Simulation summary

monoclinic ordered Cu2NiSi0.5Ge0.5O5 (Cm) | r2SCAN meta-GGA | minimum first-shell coordination distance d_min of Ni: 2.016 Å | distance from nickel to the furthest atom in its first coordination sphere: 2.173 Å